r²SCAN gives TaBeP (space group Pnma, No. 62) a unit cell volume of 149.9 Å³, a number of formula units Z of 4 and a volume per atom of 12.49 Å³.